Q: What does r²SCAN give for Ag₄Au₂Ga [P1̄, no. 2]?
A: The zz component of the Ga electric-field-gradient tensor in its principal axis system is 1.69 ×10²¹ V/m², the gallium electric field gradient (EFG) asymmetry parameter is 0.43, the Ga quadrupolar coupling magnitude is 6.98 MHz and the highest Ga NQR frequency is 3.59 MHz.